InSbTe$_2$ (space group R-3m, #166) was studied in r²SCAN, where its atomic volume equals 32.1 A^3/atom.

Within PBE+D3(BJ), an atomically thin sheet of GaInTe$_2$ (parallel bilayer, Te-on-Te stacking) is found to have an interlayer binding energy of the bilayer of 0.183 J/m^2.